compound	space group	case	functional	remark	result
Sr2NiP	R3m	-	r2SCAN+rVV10	-	L* (CIELAB colour) 68; redness (a*) 8; CIELAB b* (+ yellow, − blue) -2; chroma (C*_ab) 8
tetragonal scheelite BiVO4	I41/a	-	GW (G0W0 from PBE)	-	calculated E_g^dir 3.403 eV
(0 1 0)-oriented InGaN2 surface	Pmc2_1, #26	-	DFT-r2SCAN	-	surface energy per unit area 1.6 J/m2
Co3ZrO5	Pc, #7	-	r2SCAN+U	-	density 5.50 g/cm3; energy relative to the most stable decomposition products 24 meV/atom
cristobalite-type BAsO4	I-4	at 300 K	DFT-r2SCAN	-	grain-interior phonon thermal conductivity parallel to a at 100 nm grain size 22 W m-1 K-1; grain-interior phonon thermal conductivity parallel to b at 100 nm grain size 22 W m-1 K-1; intragrain lattice thermal conductivity along c for a grain size of 100 nm 17 W m-1 K-1
InAl3PAs3	P3m1	neutral As vacancy (site 4 of 6), 48-atom cell	r2SCAN+D3(BJ)-ATM	doubtful	total magnetic moment per cell 0.333 μB; largest atomic spin magnetic moment 0.044 μB
Ba3Sr3Pb2SbGe3	C2, #5	-	DFT-r2SCAN	-	shortest bond length from Ge to its first coordination sphere 2.883 Å; distance from Ge to its farthest first-shell neighbor 2.902 Å
Ca(NH3)2Cl2	Imma, #74	-	r2SCAN+rVV10	-	b-axis hole mass m_h,b 0.84 m_e; hole eff. mass (c direction) 3.4 m_e; hole effective mass along the a axis 3.5 m_e